First-principles data

| Formula | Symmetry | Functional | Remark | Result |
|---|---|---|---|---|
| rhombohedral In4Ga3As6Sb | R3m, no. 160 | PBEsol | - | unit cell volume (hexagonal axes, 42 atoms) 1121 Å³ |
| rhombohedral BaCo6Ga12 | R-3m, no. 166 | r2SCAN | - | conventional cell volume (hexagonal axes, Z = 3) 881.2 Å³; volume per atom 15.46 Å³ |
| tetragonal TiRu2Ga2 | I4/mmm, no. 139 | r2SCAN | - | volume of the conventional unit cell 140.9 Å³; number of formula units Z 2; volume per atom 14.09 Å³ |
| monoclinic HgPb2SnS4 | C2/m, no. 12 | PBEsol | - | unit cell volume 381.6 Å³; number of atoms in the cell 16; volume per atom 23.85 Å³ |
| CoSi | Pnma | GFN1-xTB (tight binding) | doubtful: it relaxed to a cell whose proportions differ from the given one's by over 8% | unit cell volume (Z = 4) 100.6 Å³; volume per atom 12.57 Å³ |
| hexagonal Pd2CuAu3In3 | P-62m, no. 189 | r2SCAN | - | conventional cell volume (9 atoms) 156.8 Å³ |
| MgIn2O4 | P4122 | HSEsol | - | cell volume V (28 atoms) 341.0 Å³ |
| Zn2ZrO4 | Pc | r2SCAN | - | cell volume (70 atoms) 812.7 Å³ |
| tetragonal RbNaPdH2 | I4mm, no. 107 | r2SCAN | - | unit cell volume (Z = 2) 203.2 Å³ |
| Y8ZnAl2 | C2/m | SevenNet-l3i5 (machine-learned potential) | doubtful: it relaxed to a cell whose proportions differ from the given one's by over 8% | unit cell volume (22 atoms) 604.1 Å³ |
| hcp ruthenium metal | - | PBE | - | volume of the unit cell (2 atoms) 27.51 Å³; volume per atom 13.75 Å³ |
| Y3O5 | C2 | r2SCAN | - | volume of the conventional unit cell 1202 Å³; number of formula units Z 10; volume per atom 15.03 Å³ |
| Ca2IrO4 | I4/mmm | LDA | - | unit cell volume (14 atoms) 170.9 Å³ |
| KZnCoF6 | C2/m | PBE+U | - | volume of the conventional unit cell 557.6 Å³; number of atoms in the cell 36 |
| sulvanite-type copper vanadium selenide | - | PBE | - | unit cell volume 179.5 Å³; number of formula units Z 1 |
| rhombohedral CoIn6O12 | R-3, no. 148 | r2SCAN | - | volume of the conventional unit cell (hexagonal axes) 674.3 Å³; number of formula units Z 3 |